Simulation summary

When the Ca-Pt-Ag compound Ca2Pt2Ag in Immm is calculated with r2SCAN, the N(E_F) including spin-orbit coupling is 0.30 per eV per atom.
When the La-Ni-Ga compound La2Ni3Ga2 in Cmcm is calculated with r2SCAN, the bare conduction-electron plasma energy E_p is 3.02 eV, the unscreened plasma energy (minimum over polarisation directions) is 2.81 eV, the first (lowest) plasmon energy is 13.34 eV, the plasmonic figure of merit −ε′/ε″ at 633 nm is 0.08, the solar absorptance of an opaque sample is 40 % and the T_lum (film thickness 10 nm) is 22 %.
When Cu2MgSiSeS3 in Cm is calculated with HSE06, the calculated smallest direct gap is 2.71 eV and the calculated E_g^SOC is 2.70 eV.
When LaGaSi in I41md is calculated with r2SCAN, the ρλ along the worst axis is 47.4 ×10⁻¹⁶ Ω m².